Simulation summary

Fr2BaSrF6 (Fm-3m) by OFR2 => cell volume V 928.4 Å³, number of formula units Z 4
Mn2VF6 (C2/m) by r2SCAN+U => cell volume V 215.3 Å³, number of atoms in the cell 18